Cs3Cm(PO4)2 (P-3m1) by r²SCAN → electric field gradient (EFG) Vzz at phosphorus nuclei -1.97 ×10²¹ V/m², quadrupole asymmetry parameter for phosphorus 0.00
CdCl2-type CdBr₂ by r2SCAN+rVV10 → electric field gradient (EFG) Vzz at cadmium nuclei 0.78 ×10²¹ V/m², quadrupole asymmetry parameter for cadmium 0.00, electric field gradient (EFG) Vzz at bromine nuclei -4.19 ×10²¹ V/m², quadrupole asymmetry parameter for bromine 0.00, magnitude of e²qQ/h at the Br site 31.2 MHz, frequency of the uppermost Br NQR line 15.6 MHz
Cs₄AgAuO (P2₁/m) by r²SCAN → electric field gradient (EFG) Vzz at silver nuclei -0.52 ×10²¹ V/m², quadrupole asymmetry parameter for silver 0.65, electric field gradient (EFG) Vzz at oxygen nuclei -0.49 ×10²¹ V/m², quadrupole asymmetry parameter for oxygen 0.26, magnitude of e²qQ/h at the O site 0.301 MHz, frequency of the uppermost O NQR line 0.089 MHz
La2MgZrO (P4/mmm) by r²SCAN → electric field gradient (EFG) Vzz at oxygen nuclei -2.79 ×10²¹ V/m², quadrupole asymmetry parameter for oxygen 0.00, magnitude of e²qQ/h at the O site 1.73 MHz, frequency of the uppermost O NQR line 0.518 MHz